Compound, Space group, Method, Eg (HSE06+SOC) [eV], VBM spin splitting (HSE06) [meV], HSE06 spin splitting at the conduction band minimum [meV], Linear spin-splitting coefficient at the conduction band minimum (HSE06) [eV Å], Rashba character of the spin texture around the conduction band minimum in HSE06 [%], "Proportion of conduction band edge spin polarization along one axis, HSE06 hybrid functional [%]"
(NH4)3Pb3BiTe4F4, R3m, HSE06 with spin-orbit coupling, 0.20, 129, 522, 3.96, 100, 50